Calculated properties

[r2SCAN] MgAl2O4 (Imma): bulk elastic modulus = 211 GPa [observed: MgAl2O4 (spinel, Fd-3m): bulk modulus 197.9 GPa (298 K, adiabatic)]
[r2SCAN] MgSc5Nb6O24 (P1): bulk elastic modulus = 165 GPa